First-principles data

TiAl2Si in I4/mmm; PBEsol+DMFT at 600 K with a fixed double counting; magnetic-ion contribution to the states at the poorer edge of the DMFT gap (0 if there is no gap or a wide band sets it): 0.00 %; electronic heat capacity coefficient by DMFT: 5.36 mJ/(mol K²)
lanthanum zirconium boride (LaZrB4) in P6/mmm; PBEsol; absolute entropy at 298.15 K: 94.08 J/(mol K)
HfPd2Zn intermetallic in Pmmn; r2SCAN; energy above the hull (EAH): 0.0 meV/atom; E_coh per atom: 4.71 eV atom⁻¹; electronic DOS g(EF): 0.47 per eV per atom; unrenormalised electronic heat capacity coefficient: 4.40 mJ/(mol K²); density: 11.99 g/cm³; DFT+SOC formation energy: -0.700 eV atom⁻¹
Ti2In intermetallic in I4/mmm; PBEsol+DMFT; Sommerfeld constant: 7.611 mJ/(mol K²)
CoNiCu intermetallic in P3m1; PBEsol+DMFT; Sommerfeld constant: 49.26 mJ/(mol K²)
Ta2Ir3Co3 intermetallic in P-6m2; PBEsol+DMFT; Sommerfeld constant: 18.136 mJ/(mol K²)
titanium tantalum oxide (TiTaO4) in P2/c; PBEsol+DMFT; Sommerfeld constant: 42.420 mJ/(mol K²)
YCoGa2 in Cmmm; r2SCAN; energy above the hull (EAH): 35 meV/atom; E_coh per atom: 4.18 eV atom⁻¹; electronic DOS g(EF): 0.48 per eV per atom; unrenormalised electronic heat capacity coefficient: 4.48 mJ/(mol K²); density: 6.65 g/cm³